With r2SCAN+rVV10, we obtain for a film of cubic cadmium telluride (111)B on rhombohedral molybdenum disulfide (0001) a work of separation of 0.33 J/m², a shortest distance across of 2.99 Å and an interface dipole of 0.22 eV.
With HSE06 + SOC, we obtain for holes in Au3NbTe4 [P-43m] a highest power factor over relaxation time (with a coefficient of at least 100 microvolt per K, 300 K) of 4.5 ×10¹⁰ W/(m K² s) and a highest power factor over relaxation time (with a coefficient of at least 100 microvolt per K, 600 K) of 15 ×10¹⁰ W/(m K² s).
With r2SCAN+rVV10, we obtain for TaS2 [P63/mmc] a nearest neighbours (Ta–S) of 2.47 Å.
Calculations on TaAg₃S₂Te₂ [C2] with LDA (remark: doubtful: it includes the strain energy of another functional's geometry) yield an energy of formation of -0.22 eV per atom.
Calculations on interstitial Se in WSeS [P-6m2] with r2SCAN+rVV10 with HSE06 band edges yield a unpaired electrons (charge +1) of 1 and a unpaired electrons (charge 0) of 0.00.
Calculations on a Si-on-Mg antisite (Si_Mg) in MgSiAsP [Cc] (optimal growth conditions for forming the defect) with r2SCAN with HSE06 band edges yield a formation energy with Fermi level at valence band top (charge +2) of -0.57 eV, a formation energy with Fermi level at valence band top (charge +1) of 0.65 eV, a formation energy with Fermi level at valence band top (charge 0) of 2.18 eV, a formation energy with Fermi level at valence band top (charge -1) of 4.31 eV and a formation energy with Fermi level at valence band top (charge -2) of 6.77 eV.
Calculations on VLiF₃ [R3c] with r2SCAN+U yield an electron density of states mass of 0.38 m_e, an effective density of conduction states at 300 K of 5.9e+18 per cm³, a distance to the next conduction band of its spin of 0.73 eV, a distance to the conduction bottom of the other spin of 0.67 eV, a hole mass of 13 m_e and a hole density of states mass of 7.6 m_e.
Calculations on a cubic magnesium selenide (100)/rhombohedral antimony telluride (0001) stack with r2SCAN+rVV10 with HSE06 band edges yield a valence offset (film less substrate) of -0.718 eV and a conduction offset (film less substrate) of 1.61 eV.
Calculations on ordered Zr₀.₇₅Ti₀.₂₅Zn₂ [R3m] with r²SCAN yield a plasma frequency of 3.58 eV, a rms Fermi velocity of 4.34 ×10⁵ m/s, a resistivity times mean free path of 17.5 ×10⁻¹⁶ Ω m², a lowest plasma frequency of 3.51 eV, a highest plasma frequency of 3.62 eV and a resistivity times mean free path along best axis of 17.1 ×10⁻¹⁶ Ω m².
With r2SCAN+rVV10, we obtain for two-layer Li₂WS₄ (remark: this method failed a lab check: work of separation) a work of separation of 0.145 J/m².
With r²SCAN, we obtain for TaMg₂N₃ [Cmc2₁] a cohesive energy with spin-orbit coupling of 5.49 eV/atom.
With r2SCAN+rVV10, we obtain for HfTlKTe₃ [P2₁/m] a calculated least direct gap of 0.82 eV and a calculated band gap with spin-orbit coupling of 0.48 eV.
With r²SCAN, we obtain for RhY₅S₄ [I4/mmm] a states at the Fermi level per eV per atom of its element (Y 4d) of 0.65, a states at the Fermi level per eV per atom of its element (Rh 4d) of 0.24 and a states at the Fermi level per eV per atom of its element (S 3p) of 0.058.
Calculations on Sn₂LiAs₃ [Cc] with r2SCAN+rVV10 yield an energy above hull of 4 meV/atom, a cohesive energy of 3.21 eV/atom, a density of 4.91 g/cm³ and a formation energy with spin-orbit coupling of -0.256 eV/atom.
Calculations on LaRbGe₂Cl₈ [P-1] with r2SCAN+rVV10 shifted to the HSE06 gap yield a refractive index at 589 nm (at 37° from a) of 1.82, a refractive index at 589 nm (nearly perpendicular to the ab plane) of 1.89 and a refractive index at 589 nm (at 38° from b) of 1.95.
Calculations on the (10-12) face of hexagonal perovskite MgBa₃Sb₂O₉ (terminated by 2 O, with half a plane of Ba₄O₂, O, Sb and BaO beneath, from the bulk band edges) with HSE06 yield a surface ionization energy of 6.61 eV.